First-principles data

anti-Ruddlesden-Popper Sr<sub>4</sub>Sb<sub>2</sub>O, holes
functional: r²SCAN + SOC
highest power factor over relaxation time (300 K): 6.2 ×10¹⁰ W/(m K² s)
highest power factor over relaxation time (600 K): 15 ×10¹⁰ W/(m K² s)
highest power factor over relaxation time (900 K): 22 ×10¹⁰ W/(m K² s)

BiScTeO6 (P-31c), electrons
functional: HSE06 + SOC
highest power factor over relaxation time (with a coefficient of at least 100 microvolt per K, 300 K): 5.1 ×10¹⁰ W/(m K² s)

F1 Sb3 Sr5 (I4/mcm), holes
functional: r²SCAN + SOC
remark: The undoped crystal's own electrons and holes change the coefficient by 10 μV/K or more up to 10¹⁸ per cm³ at 900 K, and the second set's often at heavier doping and lower temperature too. Those values hang on the gap, and on giving electrons and holes the same relaxation time. r2SCAN usually makes a gap too narrow. HSE06 gives these bands a gap of 0.99 eV
highest power factor over relaxation time (300 K): 3.0 ×10¹⁰ W/(m K² s)
highest power factor over relaxation time (600 K): 9.7 ×10¹⁰ W/(m K² s)
highest power factor over relaxation time (900 K): 17 ×10¹⁰ W/(m K² s)

Cl1 H2 Lu1 O2 (P2<sub>1</sub>/m), CB electrons
functional: r²SCAN + SOC
highest power factor over relaxation time (300 K): 4.4 ×10¹⁰ W/(m K² s)
highest power factor over relaxation time (600 K): 13 ×10¹⁰ W/(m K² s)
highest power factor over relaxation time (900 K): 22 ×10¹⁰ W/(m K² s)

Bi1 Ca1 La1 Te1 (R3m), CB electrons
functional: r²SCAN + SOC
remark: The undoped crystal's own electrons and holes change the coefficient by 10 μV/K or more up to 10¹⁸ per cm³ at 300 K, up to 10¹⁹ at 600 K and up to 10²⁰ at 900 K, and the second set's often at heavier doping and lower temperature too. Those values hang on the gap, and on giving electrons and holes the same relaxation time. r2SCAN usually makes a gap too narrow. HSE06 gives these bands a gap of 0.14 eV
highest power factor over relaxation time (300 K): 10 ×10¹⁰ W/(m K² s)
highest power factor over relaxation time (600 K): 27 ×10¹⁰ W/(m K² s)
highest power factor over relaxation time (900 K): 48 ×10¹⁰ W/(m K² s)

ordered SnSe<sub>0.5</sub>S<sub>0.5</sub> (Pmn2<sub>1</sub>), CB electrons
functional: HSE06 + SOC
highest power factor over relaxation time (with a coefficient of at least 100 microvolt per K, 300 K): 4.2 ×10¹⁰ W/(m K² s)
highest power factor over relaxation time (with a coefficient of at least 100 microvolt per K, 600 K): 42 ×10¹⁰ W/(m K² s)

monoclinic lanthanum orthovanadate, CB electrons
functional: r²SCAN + SOC
remark: The electrons are so heavy that they may hop rather than move in bands, which the calculation assumes
highest power factor over relaxation time (300 K): 11 ×10¹⁰ W/(m K² s)
highest power factor over relaxation time (600 K): 12 ×10¹⁰ W/(m K² s)
highest power factor over relaxation time (900 K): 11 ×10¹⁰ W/(m K² s)

CdC2O4 (P21/c), electrons
functional: HSE06 + SOC
highest power factor over relaxation time (300 K): 15 ×10¹⁰ W/(m K² s)
highest power factor over relaxation time (600 K): 29 ×10¹⁰ W/(m K² s)
highest power factor over relaxation time (900 K): 33 ×10¹⁰ W/(m K² s)

Zr2TiSe6 (C2/m), holes
functional: r²SCAN + SOC
remark: The undoped crystal's own electrons and holes change the coefficient by 10 μV/K or more up to 10¹⁹ per cm³ at 300 K, up to 10²⁰ at 600 K and up to 10²⁰ at 900 K, and the second set's often at heavier doping and lower temperature too. Those values hang on the gap, and on giving electrons and holes the same relaxation time. r2SCAN usually makes a gap too narrow. HSE06 gives these bands a gap of 0.47 eV
highest power factor over relaxation time (300 K): 7.7 ×10¹⁰ W/(m K² s)
highest power factor over relaxation time (600 K): 22 ×10¹⁰ W/(m K² s)
highest power factor over relaxation time (900 K): 37 ×10¹⁰ W/(m K² s)

Ca1 Ge2 Rh2 (I4/mmm), holes
functional: r²SCAN + SOC
remark: The undoped crystal's own electrons and holes change the coefficient by 10 μV/K or more up to 10²¹ per cm³ at 300 K, up to 10²¹ at 600 K and up to 10²¹ at 900 K, and the second set's often at heavier doping and lower temperature too. Those values hang on the overlap, and on giving electrons and holes the same relaxation time. HSE06 gives these bands no gap
highest power factor over relaxation time (300 K): 0.0051 ×10¹⁰ W/(m K² s)
highest power factor over relaxation time (600 K): 0.017 ×10¹⁰ W/(m K² s)
highest power factor over relaxation time (900 K): 0.085 ×10¹⁰ W/(m K² s)

ordered Mg<sub>0.75</sub>Zn<sub>0.25</sub>S (P-43m), CB electrons
functional: HSE06 + SOC
highest power factor over relaxation time (300 K): 2.1 ×10¹⁰ W/(m K² s)
highest power factor over relaxation time (600 K): 5.6 ×10¹⁰ W/(m K² s)
highest power factor over relaxation time (900 K): 13 ×10¹⁰ W/(m K² s)

CsLaS2 (R-3m), holes
functional: r²SCAN + SOC
highest power factor over relaxation time (300 K): 26 ×10¹⁰ W/(m K² s)
highest power factor over relaxation time (600 K): 46 ×10¹⁰ W/(m K² s)
highest power factor over relaxation time (900 K): 54 ×10¹⁰ W/(m K² s)